* RbYOSe (Pmm2): PBEsol conventional cell volume 118.0 Å³, number of atoms in the cell 4
* Ge2C (No. 227): PBE unit cell volume (48 atoms) 722.7 Å³
* CsSbS2 (No. 14): revPBE conventional cell volume 790.7 Å³, number of atoms in the cell 16
* SbAsO3 (No. 61): HSE06+D3 volume of the conventional unit cell (40 atoms) 638.8 Å³
* Zn4SnSiGe2P8 (No. 8): PBEsol cell volume 646.0 Å³, number of formula units Z 2
* TiPtSi (No. 186): LDA cell volume V (6 atoms) 88.36 Å³
* rutile-type zirconia: SevenNet-l3i5 (machine-learned potential) conventional cell volume 79.99 Å³, number of atoms in the cell 6
* Sn2SiC (No. 8): PBE conventional cell volume (16 atoms) 329.7 Å³
* elpasolite CLYC: PBEsol cell volume V 1111 Å³, number of formula units Z 4, volume per atom 27.77 Å³
* CsNaBa2I6 (No. 146): r2SCAN+rVV10 volume of the unit cell (hexagonal axes) 1522 Å³, number of formula units Z 3
* cubic germanium telluride (No. 225): PBE volume of the unit cell 221.0 Å³, number of formula units Z 4
* Al7C3N3 (No. 186): r2SCAN volume of the conventional unit cell (Z = 2) 286.8 Å³